First-principles data

compound	symmetry	case	theory	remark	result	lab value
Bi2O3	#60	-	r²SCAN+rVV10	elastically unstable	crystallographic density D_x 9.08 g/cc	Bi2O3 (bismite, P21/c): density = 9 g/cm³
Rb2Ta2WTeO12	C2/m	(10-1) surface	DFT (r2SCAN)	-	surface energy γ 1.08 J m-2	-
Zr2WO4(PO4)2	Pbcn	W on Zr's site	r²SCAN with HSE06 band edges	-	unpaired-spin count for q = +2 0.00; unpaired-spin count for q = +1 1; unpaired-spin count for q = 0 2; unpaired-spin count for q = -1 3	-
rock-salt LaP	Fm-3m	-	DFT (PBE)	-	unit-cell parameter a 6.052 angstrom	a = 6.02 Å (cubic)
dhcp La	-	-	DFT (r2SCAN)	-	number of electrons in occupied 5d states per La atom 2.3; centroid of the occupied La 5d PDOS (E_F = 0) -0.92 eV; number of electrons in occupied 4f states per La atom 0.1; centroid of the occupied La 4f PDOS (E_F = 0) -0.60 eV	-
WP2O7	#205	-	hybrid DFT (HSE06)	-	largest absolute integrated magnetization in any W atomic sphere 0.94 μ_B	-
Sr2PtCuAs2	#187	-	PET-MAD-S 1.6 (machine-learned potential)	-	elastic stiffness coefficient c44 30.64 GPa; Poisson's ratio (Voigt–Reuss–Hill average) 0.280; polycrystalline P-wave velocity 3.936 km/s; shear sound speed (polycrystalline) 2.177 km/s; elastic Debye temperature θ_D 253.2 K	-
LuTc4Ge2	#65	-	DFT (r2SCAN)	-	zz component of the Lu electric-field-gradient tensor in its principal axis system -11.6 ×10²¹ V/m²; Lu-site field-gradient asymmetry parameter 0.23; size of the Lu NMR quadrupolar coupling C_Q 982 MHz; highest NQR transition frequency for Lu 209 MHz; zz component of the Ge electric-field-gradient tensor in its principal axis system 3.33 ×10²¹ V/m²; Ge-site field-gradient asymmetry parameter 0.24	-